Simulation summary

r2SCAN+U gives Ni4TiGeO8 in F-43m (at 600 K) a frequency below which phonons contribute 50% of κ_L of 77 cm⁻¹ and a frequency below which phonons contribute 90% of κ_L of 179 cm⁻¹.
r2SCAN+rVV10 predicts that Ba4Ti2O7(O2) in P4/nmm has a cell volume per atom of 15 A^3/atom.
r2SCAN predicts that K3Y2TiS6 in C2/m has a cell volume per atom of 24 A^3/atom.
AM05 gives Sc2VPO8 in I-4m2 (at 1.5 gigapascals) a harmonic average of the effective mass of holes over crystal directions of 4.164 m_e.
r2SCAN predicts that TaVPd in P4/nmm has a net spin moment of 0.0 μB/atom.
r2SCAN+rVV10 predicts that a RbHgF3(110)/cubic lanthanum aluminate (110) junction, lattice match 2 has an ideal work of separation of 1.88 J/m^2, a shortest film–substrate distance of 1.79 Å and a dipole potential step across the interface of -1.06 eV.
v2-sregTM gives Ni2PbO4 in Fd-3m a N(E) within ~0.4 eV of E_F of 0.285 states/eV per atom, a spin polarization P close to the Fermi level of 50.55 % and a largest local magnetic moment (spin contribution) of 1.567 Bohr magnetons.
r2SCAN+rVV10 with HSE06 band edges gives dititanium oxide (0001) on GST(0001) (remark: this method failed a lab check: a barrier's change between two metals on one substrate) an n-type Schottky barrier height of -0.13 eV and a p-type Schottky barrier height of 0.47 eV.
r2SCAN+SOC gives the VWGeSi3(110) surface in P4mm (4.5 Å thick film) (remark: doubtful: it includes the strain energy of another functional's geometry) a specific surface energy of 2.0 J/m^2.
r2SCAN gives La3BS6 in Cmc21 a La a-axis RMS displacement at 298 K of 0.094 Å, a u_rms(La) along b at 298 K of 0.098 Å, a square root of the c-axis mean-square displacement (MSD) of La at 298 K of 0.097 Å, a B a-axis RMS displacement at 298 K of 0.098 Å, a u_rms(B) along b at 298 K of 0.093 Å and a square root of the c-axis mean-square displacement (MSD) of B at 298 K of 0.093 Å.
r2SCAN+U+rVV10 shifted to the HSE06 gap predicts that CsCr2Cl6 in P-31m has a theoretical excess of the optical onset over the energy gap of 0.01 eV, an absorption threshold for vertical transitions at α = 10 μm⁻¹ of 0.60 eV, an α at 589 nm (direct transitions only) of 0.00 per μm and an ideal solar cell efficiency η (thickness L = 0.5 μm, direct absorption) of 5.2 %.
r2SCAN predicts that MoSi2-type FeAl2 in I4/mmm (no spin) has a B_0 of 164 GPa.
r2SCAN gives W3MnB3 in Cmcm a tungsten 5d occupation number per atom of 4.9, a tungsten 5d band centre (filled states only, Fermi level at zero) of -4.01 eV, a manganese 3d occupation number per atom of 5.8, a manganese 3d band centre (filled states only, Fermi level at zero) of -2.63 eV, a boron 2p occupation number per atom of 2.6 and a boron 2p band centre (filled states only, Fermi level at zero) of -5.46 eV.
r2SCAN gives CaAg6Zn6 in Immm an unscreened Drude ħω_p of 6.01 eV, an unscreened plasma energy (minimum over polarisation directions) of 5.81 eV, a lowest plasmon excitation energy of 8.02 eV, a −Re(ε)/Im(ε) at a wavelength of 633 nm of 1.6, a solar absorptance of an opaque sample of 20 % and a luminous transmittance T_lum for a 10 nm thin film of 29 %.
r2SCAN predicts that Ca3Cu3Ga8 in C2/m has an unscreened Drude ħω_p of 4.41 eV, an unscreened plasma energy (minimum over polarisation directions) of 3.76 eV, a lowest plasmon excitation energy of 13.54 eV, a −Re(ε)/Im(ε) at a wavelength of 633 nm of 0.60, a solar absorptance of an opaque sample of 32 % and a luminous transmittance T_lum for a 10 nm thin film of 21 %.
rVV10 gives an ultrathin sheet of ReOF2 in C2/m (layer count 1) a cleaving energy of 0.3 J/m^2.
r2SCAN gives v_Se (q = 0) in Ca2CuFeO3Se in P4/nmm (μ_Se at the Se-rich limit) (remark: Another defect let the crystal relax to a form that is 2 meV per atom lower, so the crystal is unstable at 0 K, and these numbers are for the undistorted form) a defect formation energy without geometry optimisation of 3.34 eV and a change in total magnetization of 0.0 Bohr magnetons.
HSE06 gives HgHI in C2 a theoretical electronic band gap of 2.7 eV.
PBEsol predicts that Sc3RuCoAl3Ga in Pm (Pm order with 33% unlike pairs) has a cell volume per atom of 16 A^3/atom.
HSE06 predicts that a nearest-neighbor Ti_Ga–C_O pair in β-Ga2O3 (remark: the host may rearrange around C_O(+2)) has a pairing energy (C_O (q = +2) + Ti_Ga (q = +1) → (C_O–Ti_Ga) (q = +3), energy cost of separating the pair) of -0.58 eV.
r2SCAN+U predicts that MnGeO4 in I41md has an elastic modulus c11 of 520 GPa, an elastic modulus c12 of 22.3 GPa, an elastic modulus c13 of 161 GPa, an elastic modulus c33 of 549 GPa, an elastic modulus c44 of 163 GPa and an elastic modulus c66 of 55.0 GPa.
r2SCAN gives La3NiPt in P21/m (remark: the magnetic order is undecided) a net spin moment of 0.0 μB/atom.
r2SCAN+rVV10 gives Rb2LiCuCl4 in Fddd an electron DOS effective mass of 0.42 m_e, a N_C (300 K) of 6.8e+18 cm⁻³, an energy difference between the first and second conduction bands of 1.20 eV, a hole mass of 6.2 m_e, a hole density-of-states effective mass of 9.2 m_e and a VB effective density of states at 300 K of 7e+20 cm⁻³.
r2SCAN gives Mg2RhPd in Fm-3m an average atomic basin volume of magnesium from Bader analysis of 5.3 Å³, an average atomic basin volume of rhodium from Bader analysis of 25.4 Å³ and an average atomic basin volume of palladium from Bader analysis of 24.4 Å³.
r2SCAN gives MgMn2Hg2Te5 in Imm2 (in the MgCd2Hg2Te5 lattice) a largest local magnetic moment (spin contribution) of 4.605 Bohr magnetons.
SG4 gives Rh4CuAl3 in R-3m (ε_[1-100] = +0.5%, uniaxial) a N(E) within ~0.2 eV of E_F of 0.374 states/eV per atom.
r2SCAN predicts that Ba2CuZnO2Se2 in P3m1 (at 300 K) has a κ_L of 2.3 W m-1 K-1, a lattice thermal conductivity κ_l in the absence of isotopic disorder of 2.3 W m-1 K-1, a lattice thermal conductivity including grain-boundary scattering (100 nm grains) of 1.8 W m-1 K-1, a lattice contribution to the thermal diffusivity of 1.4 mm²/s, an isochoric volumetric heat capacity of 1.69 MJ/(m³ K) and a heat-capacity-weighted anharmonic phonon linewidth as a percentage of frequency of 2.9.
r2SCAN+rVV10 predicts that the zinc-blende GaSb(110) surface in F-43m (top layer GaSb, then GaSb) has an isotropic part of the surface stress tensor (positive for tension) of 0.5 N/m.
r2SCAN gives FeCoB2 in P21/m a cell volume per atom of 8 A^3/atom.
r2SCAN gives Ti5Pd4P4 in I4/m a titanium 3d occupation number per atom of 3.0, a titanium 3d band centre (filled states only, Fermi level at zero) of -2.14 eV, a palladium 4d occupation number per atom of 9.2, a palladium 4d band centre (filled states only, Fermi level at zero) of -3.89 eV, a phosphorus 3p occupation number per atom of 3.8 and a phosphorus 3p band centre (filled states only, Fermi level at zero) of -4.71 eV.
HSE06+D3 predicts that ScSbTe3 in R3m has a formation energy per atom of -0.8 eV/atom.
r2SCAN+U gives the (110) surface of CaNdCoO4 in I4mm (no spin) a specific surface energy of 1.4 J/m^2.